Computed values

We ran HSE on $\mathrm{Cu_{Cd}}$ in chalcopyrite CdSiP$_{2}$ (1 in every 8 substituted) (remark: doubtful: it includes the strain energy of another functional's geometry) and found that its energy of substitution is 1.19 eV.
We ran DFT-LDA on $\mathrm{S_{Te}}$ (site 3 of 3) in Pb$_{5}$CdSe$_{3}$Te$_{3}$ in P3m1 (1 in every 12 substituted) (remark: doubtful: it includes the strain energy of another functional's geometry) and found that its energy of substitution is -0.34 eV.
When Ga substituting for Sn in CaMn2SnO6 in R3 (1 in 4) is calculated with r2SCAN+rVV10, the energy of substitution is -0.20 eV.
We ran r2SCAN+SOC on $\mathrm{Cl_{Se}}$ (site 6 of 7) in Ti$_{2}$Pt$_{2}$SSe$_{7}$ in P3m1 (1 in every 21 substituted) (remark: doubtful: it includes the strain energy of another functional's geometry) and found that its energy of substitution is -0.96 eV.
We ran HSE on Cu substituting for Ru in Ru2NiB2 in P4/mbm (1 in 16) (remark: doubtful: it includes the strain energy of another functional's geometry) and found that its energy of substitution is 0.69 eV.
We ran r²SCAN on Ti substituting for Ni in L12 MnNi3 in Pm-3m (1 in 24) (remark: doubtful) and found that its energy of substitution is -0.40 eV.
We ran GGA-PBEsol on $\mathrm{Ge_{As}}$ (site 6 of 6) in Al$_{7}$PAs$_{6}$ in Cm (1 in every 18 substituted) and found that its energy of substitution is 1.90 eV.
We ran TM on Ag substituting for Si in stannite Cu2HgSiTe4 in I-42m (1 in 5) (remark: doubtful: it includes the strain energy of another functional's geometry) and found that its energy of substitution is 0.97 eV.
We ran r²SCAN on $\mathrm{Ir_{Co}}$ in TaCoGe in F$\bar{4}$3m (1 in every 8 substituted) and found that its energy of substitution is -0.31 eV.
We ran PET-OMAD-S (machine-learned potential) on Mo substituting for Ti (next to 8 Al and 4 Ti) in Ti3InAl2 in P4/mmm (1 in 12) and found that its energy of substitution is 0.55 eV.
When Sn substituting for Ti in NiAs-type TiSe in P63/mmc (1 in 18) is calculated with HSE, the energy of substitution is 4.16 eV.
When $\mathrm{Bi_{Si}}$ in wurtz-kesterite Ag$_{2}$FeSiS$_{4}$ (1 in every 4 substituted) is calculated with mBEEF (remark: doubtful: it includes the strain energy of another functional's geometry), the energy of substitution is 2.41 eV.
When Te substituting for Sb (site 2 of 3) in In4Ga3Sb7 in R3 (1 in 14) is calculated with BEEF-vdW (remark: doubtful: it includes the strain energy of another functional's geometry), the energy of substitution is -0.39 eV.
When Pt substituting for Pd (site 4 of 5) in MnPd14Cu in P4/mmm (1 in 28) is calculated with N12 (remark: doubtful: it includes the strain energy of another functional's geometry), the energy of substitution is -0.16 eV.
When $\mathrm{Sn_{Al}}$ in Rh$_{3}$Ga$_{2}$Al$_{2}$ in R$\bar{3}$m (1 in every 8 substituted) is calculated with r²SCAN, the energy of substitution is 1.39 eV.
We ran rVV10 on $\mathrm{Sb_{Mo}}$ in W$_{3}$MoSe$_{4}$Te$_{4}$ in P$\bar{6}$m2 (1 in every 4 substituted) and found that its energy of substitution is 3.39 eV.